{"formula": "tetragonal Ti2Ni2Ir2ZnAl", "sg": "#115", "xc": "DFT (r2SCAN)", "3d orbital population per Zn atom (occupied states)": 9.9, "centroid of the occupied Zn 3d PDOS (E_F = 0) [eV]": -7.49, "3p orbital population per Al atom (occupied states)": 2.5, "centroid of the occupied Al 3p PDOS (E_F = 0) [eV]": -4.11}
{"formula": "Y8Sb3PTe4", "sg": "R-3m", "xc": "r²SCAN+rVV10", "4d orbital population per Y atom (occupied states)": 2.1, "5s orbital population per Sb atom (occupied states)": 1.5, "centroid of the occupied Sb 5s PDOS (E_F = 0) [eV]": -9.98, "5p orbital population per Sb atom (occupied states)": 3.9, "centroid of the occupied Sb 5p PDOS (E_F = 0) [eV]": -3.04, "3p orbital population per P atom (occupied states)": 4.0}
{"formula": "Sc3HfGeSi7", "sg": "Pmm2", "xc": "DFT (r2SCAN)", "3d orbital population per Sc atom (occupied states)": 2.1, "centroid of the occupied Sc 3d PDOS (E_F = 0) [eV]": -2.08, "5d orbital population per Hf atom (occupied states)": 3.4, "centroid of the occupied Hf 5d PDOS (E_F = 0) [eV]": -2.91, "4s orbital population per Ge atom (occupied states)": 1.4, "centroid of the occupied Ge 4s PDOS (E_F = 0) [eV]": -8.76}
{"formula": "monoclinic Ca2ZnSb2", "sg": "#14", "xc": "r²SCAN+rVV10", "3d orbital population per Zn atom (occupied states)": 10, "normalized first moment of the occupied Zn 3d projected density of states about the VBM [eV]": -7.79, "5s orbital population per Sb atom (occupied states)": 1.8, "normalized first moment of the occupied Sb 5s projected density of states about the VBM [eV]": -9.27, "5p orbital population per Sb atom (occupied states)": 4.8, "normalized first moment of the occupied Sb 5p projected density of states about the VBM [eV]": -2.20}
{"formula": "monoclinic SnBi", "sg": "#12", "xc": "r²SCAN+rVV10", "6p orbital population per Bi atom (occupied states)": 3.1, "centroid of the occupied Bi 6p PDOS (E_F = 0) [eV]": -2.80}
{"formula": "EuY3S6", "sg": "P21/m", "xc": "DFT (r2SCAN)", "5d orbital population per Eu atom (occupied states)": 1.7, "4f orbital population per Eu atom (occupied states)": 6.6, "centroid of the occupied Eu 4f PDOS (E_F = 0) [eV]": -0.80, "4d orbital population per Y atom (occupied states)": 1.7, "3p orbital population per S atom (occupied states)": 4.7, "centroid of the occupied S 3p PDOS (E_F = 0) [eV]": -1.83}
{"formula": "cubic ScVZn4", "sg": "#216", "xc": "DFT (r2SCAN)", "3d orbital population per Sc atom (occupied states)": 2.2, "centroid of the occupied Sc 3d PDOS (E_F = 0) [eV]": -1.69, "3d orbital population per V atom (occupied states)": 4.1, "centroid of the occupied V 3d PDOS (E_F = 0) [eV]": -1.23, "3d orbital population per Zn atom (occupied states)": 10, "centroid of the occupied Zn 3d PDOS (E_F = 0) [eV]": -7.52}
{"formula": "NaFeF4", "sg": "P21/c", "xc": "r²SCAN+U", "3d orbital population per Fe atom (occupied states)": 5.5, "normalized first moment of the occupied Fe 3d projected density of states about the VBM [eV]": -5.04, "2p orbital population per F atom (occupied states)": 5.7, "normalized first moment of the occupied F 2p projected density of states about the VBM [eV]": -2.11}
{"formula": "tetragonal Ti4AgZn5", "sg": "#123", "xc": "DFT (r2SCAN)", "3d orbital population per Ti atom (occupied states)": 3.2, "centroid of the occupied Ti 3d PDOS (E_F = 0) [eV]": -1.46, "4d orbital population per Ag atom (occupied states)": 9.9, "centroid of the occupied Ag 4d PDOS (E_F = 0) [eV]": -5.20, "3d orbital population per Zn atom (occupied states)": 9.9, "centroid of the occupied Zn 3d PDOS (E_F = 0) [eV]": -7.31}
{"formula": "rhombohedral RaF4", "sg": "#166", "xc": "DFT (r2SCAN)", "2p orbital population per F atom (occupied states)": 5.4, "normalized first moment of the occupied F 2p projected density of states about the VBM [eV]": -1.78}
{"formula": "monoclinic Y3Pt2Ge4", "sg": "#12", "xc": "DFT (r2SCAN)", "4p orbital population per Ge atom (occupied states)": 3.0, "centroid of the occupied Ge 4p PDOS (E_F = 0) [eV]": -3.24}
{"formula": "monoclinic Sr2Bi2O2Se3", "sg": "#12", "xc": "DFT (r2SCAN)", "4p orbital population per Se atom (occupied states)": 4.9, "normalized first moment of the occupied Se 4p projected density of states about the VBM [eV]": -2.11}
{"formula": "Y2RhAs", "sg": "Amm2", "xc": "DFT (r2SCAN)", "4p orbital population per As atom (occupied states)": 3.9, "centroid of the occupied As 4p PDOS (E_F = 0) [eV]": -3.09}
{"formula": "tetragonal Ti2MnRh2CuAl2", "sg": "#115", "xc": "DFT (r2SCAN)", "3d orbital population per Ti atom (occupied states)": 2.8, "centroid of the occupied Ti 3d PDOS (E_F = 0) [eV]": -2.37, "3d orbital population per Mn atom (occupied states)": 6.1, "centroid of the occupied Mn 3d PDOS (E_F = 0) [eV]": -1.24, "4d orbital population per Rh atom (occupied states)": 8.4, "centroid of the occupied Rh 4d PDOS (E_F = 0) [eV]": -3.38}
{"formula": "ZnSnGe2O6", "sg": "C2/c", "xc": "DFT (r2SCAN)", "3d orbital population per Zn atom (occupied states)": 9.9, "normalized first moment of the occupied Zn 3d projected density of states about the VBM [eV]": -5.42, "5s orbital population per Sn atom (occupied states)": 1.6, "normalized first moment of the occupied Sn 5s projected density of states about the VBM [eV]": -3.69, "5p orbital population per Sn atom (occupied states)": 1.1, "normalized first moment of the occupied Sn 5p projected density of states about the VBM [eV]": -3.32}
{"formula": "tetragonal BaLa2Zn3", "sg": "#123", "xc": "DFT (r2SCAN)", "3d orbital population per Zn atom (occupied states)": 10, "centroid of the occupied Zn 3d PDOS (E_F = 0) [eV]": -7.19}
{"formula": "tetragonal MnPt3Zn2", "sg": "#123", "xc": "DFT (r2SCAN)", "3d orbital population per Mn atom (occupied states)": 5.5, "centroid of the occupied Mn 3d PDOS (E_F = 0) [eV]": -3.35, "5d orbital population per Pt atom (occupied states)": 9.3, "centroid of the occupied Pt 5d PDOS (E_F = 0) [eV]": -3.53, "3d orbital population per Zn atom (occupied states)": 10, "centroid of the occupied Zn 3d PDOS (E_F = 0) [eV]": -7.48}
{"formula": "triclinic C10H22Cl2CuN2O8S2", "sg": "#2", "xc": "r²SCAN+rVV10", "2p orbital population per C atom (occupied states)": 2.9, "normalized first moment of the occupied C 2p projected density of states about the VBM [eV]": -5.96, "2p orbital population per O atom (occupied states)": 4.7, "normalized first moment of the occupied O 2p projected density of states about the VBM [eV]": -4.49, "3p orbital population per S atom (occupied states)": 3.9, "normalized first moment of the occupied S 3p projected density of states about the VBM [eV]": -4.08}
{"formula": "LiNpBr5", "sg": "C2/c", "xc": "r²SCAN+U", "6d orbital population per Np atom (occupied states)": 2.2, "5f orbital population per Np atom (occupied states)": 3.8, "normalized first moment of the occupied Np 5f projected density of states about the VBM [eV]": -1.06, "4p orbital population per Br atom (occupied states)": 5.3, "normalized first moment of the occupied Br 4p projected density of states about the VBM [eV]": -1.23}
{"formula": "monoclinic La3Pt4Al7", "sg": "#12", "xc": "DFT (r2SCAN)", "5d orbital population per La atom (occupied states)": 2.3, "centroid of the occupied La 5d PDOS (E_F = 0) [eV]": -2.77, "4f orbital population per La atom (occupied states)": 0.2, "centroid of the occupied La 4f PDOS (E_F = 0) [eV]": -2.16, "5d orbital population per Pt atom (occupied states)": 9.0, "centroid of the occupied Pt 5d PDOS (E_F = 0) [eV]": -3.86}
{"formula": "trigonal La2YP3", "sg": "#164", "xc": "r²SCAN+rVV10", "5d orbital population per La atom (occupied states)": 1.9, "4f orbital population per La atom (occupied states)": 0.2, "centroid of the occupied La 4f PDOS (E_F = 0) [eV]": -1.25, "4d orbital population per Y atom (occupied states)": 1.8, "3p orbital population per P atom (occupied states)": 4.0, "centroid of the occupied P 3p PDOS (E_F = 0) [eV]": -1.69}
{"formula": "hexagonal CeNbGe3", "sg": "#194", "xc": "DFT (r2SCAN)", "4s orbital population per Ge atom (occupied states)": 1.3, "centroid of the occupied Ge 4s PDOS (E_F = 0) [eV]": -9.05, "4p orbital population per Ge atom (occupied states)": 2.7, "centroid of the occupied Ge 4p PDOS (E_F = 0) [eV]": -3.29}
{"formula": "hexagonal YPdPtIn", "sg": "#187", "xc": "DFT (r2SCAN)", "4d orbital population per Y atom (occupied states)": 1.9, "centroid of the occupied Y 4d PDOS (E_F = 0) [eV]": -2.67, "4d orbital population per Pd atom (occupied states)": 9.3, "centroid of the occupied Pd 4d PDOS (E_F = 0) [eV]": -3.15, "5d orbital population per Pt atom (occupied states)": 9.0, "centroid of the occupied Pt 5d PDOS (E_F = 0) [eV]": -3.25}
{"formula": "monoclinic CrTiSe3", "sg": "#11", "xc": "DFT (r2SCAN)", "3d orbital population per Cr atom (occupied states)": 4.8, "centroid of the occupied Cr 3d PDOS (E_F = 0) [eV]": -2.81, "3d orbital population per Ti atom (occupied states)": 2.7, "centroid of the occupied Ti 3d PDOS (E_F = 0) [eV]": -2.63, "4p orbital population per Se atom (occupied states)": 4.6, "centroid of the occupied Se 4p PDOS (E_F = 0) [eV]": -3.63}